| Compound | Space group | Theory | Mean Bader basin volume (Zn) [Å³] | Mean Bader basin volume (Co) [Å³] | Mean Bader basin volume (Pu) [Å³] | Mean Bader basin volume (O) [Å³] |
|---|---|---|---|---|---|---|
| orthorhombic Pu₂CoZnO₈ | Cmmm | r2SCAN+U | 9.2 | 9.3 | 14.0 | 12.5 |